DFT results

HSE06 hybrid DFT predicts that cadmium telluride ((111) plane strained biaxially by +0.75%) has a theoretical smallest direct gap of 1.355 eV. Experiment gives unstrained CdTe (F-43m) a band gap of 1.56 eV (0 K).

PBE0@PBE gives carbon in Fd3̄m (+1.6% axial strain along [001] at fixed cross-section) a theoretical smallest direct gap of 7.433 eV. In experiments on unstrained C (diamond, Fd-3m), the smallest direct gap is 7.3 eV (298 K).

DFT (PBE) gives zinc-blende beryllium selenide in F4̄3m ((001) plane strained biaxially by -0.75%) a theoretical smallest direct gap of 4.499 eV. When unstrained BeSe (zincblende, F-43m) is measured, the smallest direct gap is 5.5 eV (direct gap at zone centre).

DFT-LDA predicts that PbSi7C8 in P3m1 (remark: doubtful: the gap is so narrow that the bands may be crossed or inverted) has a theoretical smallest direct gap of 1.004 eV.

PBE0@PBE predicts that a two-dimensional (2D) nanosheet of gallium selenide (biaxial in-plane strain ε = +2.25%) has a theoretical smallest direct gap of 3.031 eV.